Calculated properties

Within r2SCAN+U, the (10-1) surface of Ag2F6NiSr in P21/c, No. 14 (outermost layer F, subsurface F, F and Ag) is found to have a calculated surface electronic gap of 2.38 eV.
Fe2GaY in Pmma, No. 51 was studied in PBEsol+DMFT at 600 K with a fixed double counting, paramagnetic, where its calculated paramagnetic-phase band gap from dynamical mean-field theory equals 0.0 eV, its largest unscreened (instantaneous) local moment along one axis within DMFT equals 2.27 Bohr magnetons and its long-lived local magnetic moment (DMFT) equals 1.65 Bohr magnetons.
V_{Ti} in strontium titanium trioxide in R-3c, No. 167 (growth conditions most conducive to defect formation) was studied in r2SCAN with HSE06 band edges (remark: further charges may be stable; By its imaginary polar vibration the perfect crystal would distort at 0 K, and these numbers are for the undistorted form), where its midgap formation energy equals 2.93 eV.
Ge4La3Pd4 in Immm, No. 71 was studied in r²SCAN, where its average volume of lanthanum atoms by Bader partitioning equals 22.2 Å3, its average volume of palladium atoms by Bader partitioning equals 21.6 Å3 and its average volume of germanium atoms by Bader partitioning equals 20.6 Å3.
Within HSE06, Mg_{Hf}-Ga_{Hf} in hafnium zirconate in Pc, No. 7 (ordered alloy) (remark: the host may rearrange around Ga_Hf–Mg_Hf(+1); the host may rearrange around Ga_Hf–Mg_Hf(0)) is found to have a donor level (1+/0) above Ev of 0.76 eV and a donor level (1+/0) below Ec of 4.83 eV.
LiInP2Se6 in P-31c was studied in r2SCAN+rVV10, where its magnetic moment equals 0.00 μB per atom.
Within r²SCAN, LaMg5Ni in Cmcm, No. 63 is found to have a L* value of 85, a color coordinate a* of 0.00, a yellowness (b*) of -1 and a CIE 1976 a,b chroma of 1.
Within r²SCAN, O6Sc2Sr3 in I4/mmm, No. 139 is found to have a maximum polar-mode LO frequency ωLO of 732 1/cm.
Within r²SCAN, Cd2Mg2SSeTe2 in Amm2, No. 38 is found to have a lowest zone-centre optic mode frequency (negative when imaginary) of 32.88 1/cm.
Within r2SCAN with spin–orbit coupling, Ba6Mn2Na2O17Ta2 in P-3m1, No. 164 is found to have an orbital moment μL of Mn for spins parallel to the c axis of -0.022 Bohr magnetons and a manganese orbital moment m_orb for S ∥ a of -0.021 Bohr magnetons.
Na3SiTe3 in P21/c, No. 14 was studied in r2SCAN+rVV10, where its E_form equals -0.81 eV/atom.
Within r²SCAN, ClCu6O8Pa in Fm-3m, No. 225 is found to have an E_form of -1.47 eV/atom.